Calculated properties

formula  space group  case  method  remark  median phonon MFP for thermal transport [nm]  thermal-conductivity-weighted median phonon group velocity [km s⁻¹]  median τ of heat-carrying phonons [ps]
NbOBr3 (niobium(V) oxybromide)  P-42_1m  at 600 K  r2SCAN+rVV10  -  3.8  4.8  0.42
Bi2 Mg2 Sr1  P-3m1  at 300 K  r2SCAN+rVV10  -  43  1.6  28
Bi1 Si1 Te3  P-31m  at 600 K  r2SCAN+rVV10  -  27  1.4  15
Fe2MoO4 (molybdenum ferrite)  C2/m  at 300 K  r2SCAN+U  -  92  3.1  23
perovskite LuGaO3  Pnma  at 600 K  r2SCAN meta-GGA  -  18  2.8  6.5
SrFeP2O7  P21/c  at 300 K  r2SCAN+U  -  21  2.8  6.6
Ag1 Ba1 La1 S3  Pnma  at 600 K  r2SCAN+rVV10  -  6.9  1.7  4.5
BiMnO(PO4)  P-1  at 300 K  r2SCAN+U  -  38  2.3  13
Ba1 Li2 S4 Si1  I-42m  at 300 K  r2SCAN meta-GGA  -  32  2.6  10
Ag2Mn2AlS6  C2/m  at 300 K  r2SCAN meta-GGA  -  1.6  2.1  0.78
LuScO3 (lutetium scandate)  P6_3cm  at 600 K  r2SCAN meta-GGA  -  27  3.0  9.5
Mg1 S2 Zn1  Pmn2_1  at 300 K  r2SCAN meta-GGA  -  130  2.7  44
AlSbO4 (aluminum antimonate)  I4_1md  at 300 K  r2SCAN meta-GGA  -  84  4.2  17
Tb2OSeF2  P63/m  at 600 K  r2SCAN meta-GGA  -  11  2.2  5.3
C1 Cl2 N2 Sr2  C2/m  at 600 K  r2SCAN meta-GGA  -  9.5  2.3  3.6
Cs2 S3 Sn1  C2/m  at 300 K  r2SCAN+rVV10  -  6.8  1.6  4.0
Mn2 Rh1 Se4  Cm  at 300 K  r2SCAN meta-GGA  -  11  1.9  5.7
Rb2Cu2TiS4  P42/mcm  at 300 K  r2SCAN meta-GGA  -  19  2.1  9.4
In1 La3 Mn1 S7  P6_3  at 600 K  r2SCAN meta-GGA  -  20  2.2  7.0
Bi1 Ru1 S1  P2_1/c  at 600 K  r2SCAN meta-GGA  -  130  2.7  40
Dy1 K1 S2  R-3m  at 600 K  r2SCAN+rVV10  -  12  2.3  5.3
MgSeO4 (magnesium selenate)  Cmce  at 300 K  r2SCAN meta-GGA  -  7.1  3.0  2.3
Co2MnGe  Fm-3m  at 300 K  r2SCAN meta-GGA  -  27  2.8  9.8
Ca2 In1 La1 Se4  P2/m  at 600 K  r2SCAN+rVV10  These force constants put the top of the spectrum at 230 cm⁻¹, where frozen waves give 243, so the fit is doubtful  7.1  1.7  3.1
N8 Nb1 Ti7  Fm-3m  at 300 K  r2SCAN meta-GGA  -  180  4.9  40
Al2 In1 Sb3  Cc  at 600 K  r2SCAN+rVV10  -  270  2.3  110
VO2 (vanadium dioxide)  P-1  at 600 K  r2SCAN+U  -  5.6  3.6  1.5
MgTiIrAl  F-43m  at 600 K  r2SCAN meta-GGA  -  18  2.9  6.8
Ba4 O10 Pd1 Ti2  Cmce  at 600 K  r2SCAN meta-GGA  -  3.3  2.4  1.8
B4 S7 Sr1  Pmn2_1  at 600 K  r2SCAN meta-GGA  -  4.3  2.7  1.8
perovskite-type copper(II) tantalate  Pmmm  at 600 K  r2SCAN meta-GGA  -  12  3.3  3.5
Bi1 Na1 O6 Sr3  R-3c  at 300 K  r2SCAN meta-GGA  -  33  2.7  11